Computed values

Within rVV10, W3TeSe8 (R-3m) is found to have a unit cell volume (hexagonal axes, 36 atoms) of 865.0 Å³.
Within r2SCANh, triclinic RbAs3O4Cl2 (P1, #1) is found to have a unit cell volume of 233.3 Å³ and a number of atoms in the cell of 10.